Calculated properties

Q: What does DFT-r2SCAN give for ZnAl$_{2}$SiN$_{4}$ (space group Pm, #6)?
A: The mean bond length between the Si site and its 4 nearest neighbours is 1.776 angstrom.